DFT results

r2SCAN gives CaY2Mg3 in P4/mmm a width of the hyperbolic frequency range of 0.00 eV and an average interband ε₂ between 800 and 2500 nm of 27.

r2SCAN gives Zr₅Zn₄Al in P4/mmm, no. 123 a bulk modulus of 113 GPa.

r2SCAN predicts that Ti₈Si₂Sb in C2/m, no. 12 has a calculated Eg of 0.00 eV.

r2SCAN gives Sr₂LaTaN₄ in Pmn2₁, no. 31 a C44 of 46.1 GPa, a C55 of 42.3 GPa and a C66 of 1.4 GPa.

TASK predicts that GeSi₂O₆ in C2/c, no. 15 has a calculated TASK band gap indirectness (E_dir − Eg) of 0.21 eV.

r2SCAN gives MgZr(BO₃)₂ in R3̄, no. 148 a band gap pressure coefficient of 14.9 meV/GPa, a calculated bandgap volume deformation potential αV of -2.16 eV, a calculated volume deformation potential of the minimum direct band gap of -2.80 eV and a bulk modulus (K) of 145 GPa.

MACE-MPA-0 (machine-learned potential) gives K₂NaBi in P6₃/mmc, no. 194 (under biaxial strain of -1% in the (0001) plane) a mean atomic volume of 40.3 A^3/atom.

r2SCAN gives MnNiAl₂ in P4/mmm, no. 123 a mass per unit volume of 5.48 g/cc, a formation energy with respect to competing phases of 9 meV atom⁻¹, a cohesive energy of 4.26 eV per atom and a DOS at EF of 0.46 per eV per atom.

HSE06 predicts that Hf₂O(AsO₄)₂ in C2/m, no. 12 has an ε∞ of 3.16, a refractive index of 1.78, a n_max − n_min of 0.046, a sub-bandgap reflectance of 0.079 and an electronic polarizability of 18.2 Å³ per formula unit.

r2SCAN predicts that BaSrAuN in Cmcm, no. 63 has a ΔHf of -0.75 eV per atom.

r2SCAN predicts that CaMg₇ in P6̄m2, no. 187 has a width of the hyperbolic frequency range of 0.00 eV and an average interband ε₂ between 800 and 2500 nm of 69.

HSE06 + SOC gives holes in AuInTe2 in I-42m a S (600 K, doping 1e+18 cm⁻³) of 666 μV/K, a S (600 K, doping 1e+19 cm⁻³) of 467 μV/K, a S (600 K, doping 1e+20 cm⁻³) of 272 μV/K and a S (600 K, doping 1e+21 cm⁻³) of 104 μV/K.